r2SCAN predicts that NaAgCdSe2 (P3m1, #156) has a conventional cell volume (Z = 1) of 121.0 Å³.

PET-OMat-S (machine-learned potential) predicts that WRhPt (Imm2) has a conventional cell volume (Z = 2) of 90.16 Å³ and a volume per atom of 15.03 Å³.

r2SCAN+U gives Rb2MnPdF6 (P4/mmm, #123) a conventional cell volume (Z = 1) of 155.6 Å³.

r2SCAN predicts that WCo3Al2 (P4/mmm, #123) has a conventional cell volume (6 atoms) of 70.36 Å³ and a volume per atom of 11.73 Å³.

r2SCAN+rVV10 gives Ca4LaAsSe4 (I4/m, #87) a conventional cell volume of 534.6 Å³ and a number of formula units Z of 2.

PET-OMat-S (machine-learned potential) predicts that InAlPAs (C2, #5) has a conventional cell volume of 396.9 Å³, a number of formula units Z of 4 and a volume per atom of 24.81 Å³.

PET-OMAD-S (machine-learned potential) predicts that half-Heusler yttrium platinum antimonide has a conventional cell volume of 278.8 Å³, a number of formula units Z of 4 and a volume per atom of 23.24 Å³.

rev-vdW-DF2 gives Pb3BiO4F (P4mm) a conventional cell volume (Z = 1) of 179.8 Å³.

r2SCAN gives MoGeC2 (P3m1, #156) a conventional cell volume of 98.83 Å³ and a number of atoms in the cell of 8.

r2SCAN predicts that Ag2FeSnSe4 (Pmn21) has a conventional cell volume (Z = 2) of 421.4 Å³ and a volume per atom of 26.34 Å³.

PBEsol predicts that PdSi2 (Pnnm) has a conventional cell volume of 93.33 Å³ and a number of formula units Z of 2.

LDA gives CaInPd2 (P4/mmm) a conventional cell volume of 70.72 Å³ and a number of formula units Z of 1.

r2SCAN gives SrCaPd2In4Si2 (C2, #5) a conventional cell volume of 445.1 Å³ and a number of atoms in the cell of 20.

r2SCAN predicts that TlBrF (Pm, #6) has a conventional cell volume of 154.3 Å³ and a number of atoms in the cell of 6.

PBE+D3(BJ) gives ordered In0.25Ga0.75Te (P3m1, #156) a conventional cell volume of 249.0 Å³ and a number of atoms in the cell of 8.

AM05 gives Ga4AlP5 (I-4m2, #119) a conventional cell volume of 404.6 Å³ and a number of formula units Z of 2.

PBE gives ThGa (Pnma, #62) a conventional cell volume of 206.6 Å³ and a number of formula units Z of 4.

PBEsol predicts that Ba2MgMnO6 (Fm-3m, #225) has a conventional cell volume (Z = 4) of 486.0 Å³ and a volume per atom of 12.15 Å³.

TM gives ScYAl2N4 (P2/m, #10) a conventional cell volume (8 atoms) of 85.03 Å³.

LAK predicts that tetraiodosilane (SiI4) (Pa-3, #205) has a conventional cell volume of 1782 Å³ and a number of formula units Z of 8.

MACE-MPA-0 (machine-learned potential) gives Ta2NbN3 (R32, #155) a conventional cell volume (hexagonal axes, Z = 3) of 196.4 Å³ and a volume per atom of 10.91 Å³.

PBEsol gives MnBSn (P21/m, #11) a conventional cell volume of 76.44 Å³ and a number of atoms in the cell of 6.

rVV10 predicts that La2OS2 (P4/nmm, #129) has a conventional cell volume (Z = 2) of 245.6 Å³.

PBEsol gives KGaBr3 (C2/m) a conventional cell volume (Z = 4) of 688.3 Å³.

MEAM (force field) predicts that Co3NiMn4 (Im-3m, #229) has a conventional cell volume of 182.1 Å³ and a number of formula units Z of 2.

r2SCAN predicts that LaRhSi3 (I4mm) has a conventional cell volume of 180.0 Å³ and a number of atoms in the cell of 10.

r2SCAN gives La3Pd4 (R-3, #148) a conventional cell volume (hexagonal axes, 42 atoms) of 987.4 Å³.

r2SCAN predicts that Li6Sb2S7 (C2/m, #12) has a conventional cell volume (30 atoms) of 582.3 Å³ and a volume per atom of 19.41 Å³.

PBEsol predicts that Ba2ZrTaO6 (Fm-3m) has a conventional cell volume of 561.6 Å³ and a number of atoms in the cell of 40.

PBE+D3(BJ) predicts that MnBi2Te4 (R-3m, #166) has a conventional cell volume (hexagonal axes, Z = 3) of 639.9 Å³.

revPBE predicts that Cs2SO4 (Pnma) has a conventional cell volume of 661.4 Å³ and a number of atoms in the cell of 28.

r2SCAN+rVV10 gives Zn2HgSe2Te (Cm, #8) a conventional cell volume (12 atoms) of 315.2 Å³.